Computed values

* indium chromium sulfide (InCr4S8) (F-43m, cubic): r²SCAN + spin-orbit coupling orbital moments (spins along a, Cr) -0.027 μB
* zirconium cobalt ruthenium carbide (ZrCoRu2C) (P4/mmm, tetragonal): r²SCAN + spin-orbit coupling orbital moments (spins along c, Co) 0.037 μB, orbital moments (spins along c, C) 0.002 μB, orbital moments (spins along a, Zr) -0.003 μB, orbital moments (spins along a, C) -0.001 μB